{"formula": "K₂AgTaTe₄", "sg": "Fddd", "xc": "r2SCAN+rVV10", "unit cell volume [Å³]": 2290, "number of formula units Z": 8}
{"formula": "Ga₂O₃", "sg": "C2", "xc": "r2SCAN", "unit cell volume (10 atoms) [Å³]": 108.5}
{"formula": "PbFeO(BO₃)", "sg": "Pnma", "xc": "AM05", "unit cell volume [Å³]": 349.4, "number of atoms in the cell": 28}
{"formula": "Cu₂RhAl₃", "sg": "Cmmm", "xc": "PBEsol", "unit cell volume (12 atoms) [Å³]": 155.7}
{"formula": "Eu2AlF7", "sg": "P-1", "xc": "PBE", "unit cell volume [Å³]": 295.8, "number of atoms in the cell": 20, "volume per atom [Å³]": 14.79}
{"formula": "Ba₄MgCdBi₄", "sg": "Cm", "xc": "PBEsol", "unit cell volume [Å³]": 773.8, "number of atoms in the cell": 20}
{"formula": "BaEuF4", "sg": "R-3m", "xc": "r2SCAN", "unit cell volume (hexagonal axes, 18 atoms) [Å³]": 324.4}
{"formula": "U₄O₁₁", "sg": "C2/m", "xc": "r2SCAN+U", "unit cell volume (Z = 2) [Å³]": 443.7}
{"formula": "CaWO₄", "sg": "I4₁/a", "xc": "WC", "unit cell volume [Å³]": 308.6, "number of formula units Z": 4, "volume per atom [Å³]": 12.86}
{"formula": "Mg₂CdHgTe₄", "sg": "Pm", "xc": "r2SCAN", "unit cell volume [Å³]": 278.4, "number of atoms in the cell": 8, "volume per atom [Å³]": 34.80}
{"formula": "AlInSbBi", "sg": "Pmm2", "xc": "PET-OMat-S (machine-learned potential)", "unit cell volume [Å³]": 139.8, "number of formula units Z": 1}
{"formula": "VWO5", "sg": "I4mm", "xc": "CHGNet 0.3.0 (machine-learned potential)", "unit cell volume [Å³]": 243.3, "number of formula units Z": 2}
{"formula": "Ti₄C₃O", "sg": "Cmmm", "xc": "PBEsol", "unit cell volume (16 atoms) [Å³]": 156.7, "volume per atom [Å³]": 9.795}
{"formula": "Cd₂OTe", "sg": "I-42d", "xc": "r2SCAN+rVV10", "unit cell volume (Z = 4) [Å³]": 374.7}
{"formula": "CdZn₄S₂Se₃", "sg": "Imm2", "xc": "r2SCAN", "unit cell volume [Å³]": 450.7, "number of formula units Z": 2}
{"formula": "CaZnF4", "sg": "I41/amd", "xc": "r2SCAN", "unit cell volume [Å³]": 351.4, "number of formula units Z": 4}